Simulation summary

AM05 gives Ga2ZnAuLa (I-4m2, no. 119) a unit cell volume (Z = 2) of 195.7 Å³ and a volume per atom of 19.57 Å³.
PBEsol gives CaInSe2 (P4/nmm) a volume of the unit cell (Z = 2) of 201.0 Å³.
PBEsol gives InAuNiPd (Pmmm, no. 47) a unit-cell volume (4 atoms) of 61.05 Å³ and a volume per atom of 15.26 Å³.
PBEsol gives SnHgZr2 (P4/mmm, no. 123) a unit cell volume of 84.05 Å³ and a number of atoms in the cell of 4.
r2SCAN gives SnAg2BaS4 (I222, no. 23) a volume of the unit cell of 409.0 Å³ and a number of atoms in the cell of 16.
rVV10 predicts that GeSi7C8 (P3m1, no. 156) has a volume of the conventional unit cell of 173.2 Å³ and a number of formula units Z of 1.
SevenNet-l3i5 (machine-learned potential) gives MgCl2 (Pna21) a volume of the unit cell of 401.3 Å³ and a number of atoms in the cell of 12.
rVV10 predicts that ZrHfS3Se (Pm, no. 6) has a volume of the unit cell of 142.4 Å³, a number of formula units Z of 1 and a volume per atom of 23.74 Å³.